| Formula | Space group | System | Theory | Remark | Result |
|---|---|---|---|---|---|
| NaCuPaS₃ | Cmcm | - | r2SCAN shifted to the HSE06 gap | - | calculated blueshift of the absorption onset from the bandgap 0.12 eV; direct-transition absorption coefficient α(589 nm) 0.89 per μm; ideal solar cell efficiency for a 0.5 μm thick absorber with direct absorption only 17.5 % |
| Cu2O | Pn-3m | Mg on Cu's site next to a vacancy of O | HSE06 | the host may rearrange around Mg_Cu(-1) | Eb (energy released on pairing) for EF at the CBM 0.40 eV |
| ordered Mg₀.₅Cd₀.₅Te | P3m1 | - | r2SCAN and r2SCAN+rVV10 | signs depend on the cell's orientation | ionic Pockels coefficient r33 0.03 pm/V; ionic Pockels coefficient r22 0.46 pm/V; ionic Pockels coefficient r13 -0.48 pm/V; ionic Pockels coefficient r51 -0.33 pm/V |
| Rb2Cu2US4 | C2/m | - | r2SCAN | - | electric field gradient Vzz at Rb -3.89 ×10²¹ V/m²; electric field gradient asymmetry η at the rubidium nucleus 0.11; magnitude of CQ(Rb) 12.5 MHz; highest zero-field quadrupole resonance frequency of the Rb nuclei 6.29 MHz; electric field gradient Vzz at Cu -1.25 ×10²¹ V/m²; electric field gradient asymmetry η at the copper nucleus 0.45 |
| YInS₂ | R3m | - | HSE06 + spin-orbit coupling | - | intrinsic Seebeck coefficient at 900 K 383 μV K⁻¹ |
| TaHS₂ | R3m | - | r2SCAN+rVV10 | - | calculated band gap of the monolayer 2.84 eV; calculated minimum vertical band gap of the free-standing layer 3.18 eV; calculated monolayer bandgap with SOC 2.81 eV |
| Ba₂Ti₄O₉F₂ | C2/m | O_{F} defect | HSE06 | - | E(0/+1) - E_VBM 0.63 eV; donor ionization energy (0/+1) 3.49 eV; acceptor ionization energy (−1/0) 1.27 eV; E_CBM - E(−1/0) 2.84 eV |
| C13H12O2S2 | P21 | - | r2SCAN+rVV10 | - | ⟨V_Bader⟩(C) 9.8 Å3; ⟨V_Bader⟩(H) 6.1 Å3; ⟨V_Bader⟩(O) 16.5 Å3; ⟨V_Bader⟩(S) 24.4 Å3 |